Calculated properties

r2SCAN gives Ba6Sc2W3O18 (space group R-3m) a static dielectric constant ε_0 of 32.6.
r²SCAN+rVV10 gives TlSbSiSe4 (space group P2_1/m) a principal component of the electric field gradient at the thallium site of 6.35 ×10²¹ V/m², an EFG asymmetry parameter η at the Tl site of 0.52, a principal component of the electric field gradient at the antimony site of -9.00 ×10²¹ V/m², an EFG asymmetry parameter η at the Sb site of 0.90, a magnitude of C_Q(Sb) of 118 MHz and a frequency of the uppermost Sb NQR line of 31.8 MHz.
r²SCAN+rVV10 predicts that C12H8N4S (space group C2/c) has an effective mass of electrons along the crystallographic c axis of 2.9 m_e and an electron effective mass along [010] of 22 m_e.
r²SCAN+rVV10 gives BeRb2SiSe4 (space group Fddd) an average volume of rubidium atoms by Bader partitioning of 29.5 Å3, an average volume of beryllium atoms by Bader partitioning of 2.4 Å3, an average volume of silicon atoms by Bader partitioning of 7.9 Å3 and an average volume of selenium atoms by Bader partitioning of 40.4 Å3.
r2SCAN predicts that Ga2RuY (space group P2_1/m) has a compression modulus of 107 GPa.
r²SCAN+rVV10 predicts that Bi2Ba3Te2S4 (space group R-3m) has a principal component of the electric field gradient at the bismuth site of -2.00 ×10²¹ V/m², an EFG asymmetry parameter η at the Bi site of 0.00, a magnitude of C_Q(Bi) of 20.4 MHz, a frequency of the uppermost Bi NQR line of 3.39 MHz, a principal component of the electric field gradient at the tellurium site of -7.45 ×10²¹ V/m² and an EFG asymmetry parameter η at the Te site of 0.00.
HSE06 with spin–orbit coupling predicts that p-type conduction in Zn2MgF6 (space group P4_2/mnm) has a S at carrier concentration 1e+18 cm⁻³ and T = 300 K of 771 μV K⁻¹, a S at carrier concentration 1e+19 cm⁻³ and T = 300 K of 573 μV K⁻¹, a S at carrier concentration 1e+20 cm⁻³ and T = 300 K of 374 μV K⁻¹ and a S at carrier concentration 1e+21 cm⁻³ and T = 300 K of 176 μV K⁻¹.
r2SCAN predicts that VCrB4 (space group I-4m2) has a net magnetization of 0.00 μB/atom.
r²SCAN shifted to the HSE06 gap gives Ru2K5CsO9 (space group Pnma) a n_a(589 nm) of 2.05, a refractive index along the b axis at 589 nm of 1.90 and a refractive index at 589 nm for light polarized along c of 2.16.
r2SCAN predicts that ZnRe2Hf3 (space group P4/mmm) has an average volume of hafnium atoms by Bader partitioning of 13.7 Å3, an average volume of rhenium atoms by Bader partitioning of 23.1 Å3 and an average volume of zinc atoms by Bader partitioning of 19.0 Å3.
r2SCAN gives interstitial P in Fe5SiB2 (space group I4/mcm) (remark: with one B atom pushed out of its site, with the framework broken) a binding energy E_b of one inserted P atom of -2.40 eV.
PET-OMAD-S (machine-learned potential) gives BiIrTe (space group P2_13) a compression modulus of 115 GPa.
LDA predicts that wurtzite BP has a softest optical mode frequency at q = 0 (negative if unstable) of 213.0 1/cm.
LDA gives L12 CdPt3 (-1.6% biaxial strain parallel to (001)) a softest optical mode frequency at q = 0 (negative if unstable) of 117.9 1/cm.
r²SCAN+rVV10 predicts that RbNaAsH (space group P3m1) has an electron effective mass m* of 0.26 m_e.
HISS predicts that NbO2 (space group R3m) has a D(E) averaged from about 0.4 eV below to about 0.4 eV above E_F of 0.528 states/eV per atom.
r2SCAN gives Mg5Zn2In (space group I4/mcm) an ε_2 at 3 eV excluding the intraband (Drude) term of 5.5 and an ε_2 at 5 eV excluding the intraband (Drude) term of 1.3.
r²SCAN+rVV10 predicts that C3HClS3 (space group P2_1/c) has a compression modulus of 12 GPa.
r2SCAN predicts that AuFe2V2 (space group P4/mbm) has an ε_2 at 3 eV excluding the intraband (Drude) term of 19 and an ε_2 at 5 eV excluding the intraband (Drude) term of 9.8.
r²SCAN+rVV10 predicts that InYBa3S6 (space group R-3c) (temperature: 300 K) has a third- to second-order force ratio F_3/F_2 in percent at classical thermal displacements of 18, a four-phonon percentage of the total scattering rate of heat-carrying phonons of 4 and a percentage contribution of tunneling to thermal conductivity of 12.
HSE06 predicts that GaAuBa2N (space group P2_1/m) has a calculated E_gap of 0.00 eV.
r²SCAN+DMFT at 600 K with a fixed double counting, paramagnetic gives Fe2MnV4 (space group Cmmm) (double counting: fixed, bands: r2scan, kelvin: 600) a paramagnetic DMFT band gap of 0.0 eV, a largest long-lived local moment along one axis in paramagnetic DMFT of 0.85 μB and a maximum root-mean-square z component of the instantaneous local moment in DMFT of 1.90 μB.
r²SCAN+rVV10 gives melt-quenched amorphous 57.4SnO2–20.5SiO2–19.5MgO–2.6Ga2O3 (mol%) (remark: a learned potential made the glass) a κ_min (Cahill-Pohl, 300 K) of 1.0 W m⁻¹ K⁻¹, a Cahill-Pohl minimum thermal conductivity at high temperature of 1.1 W m⁻¹ K⁻¹, a longitudinal speed of sound of 5.36 km s⁻¹ and a transverse sound speed c_T of 2.80 km s⁻¹.
r2SCAN gives Mo2Hf4C3As3 (space group C2/c) an electron occupation of the 5d subshell per hafnium atom of 3.0, an electron occupation of the 4d subshell per molybdenum atom of 5.1, a Mo 4d-band center vs. E_F (occupied states) of -3.35 eV, an electron occupation of the 2p subshell per carbon atom of 3.3, a C 2p-band center vs. E_F (occupied states) of -4.25 eV and an electron occupation of the 4s subshell per arsenic atom of 1.5.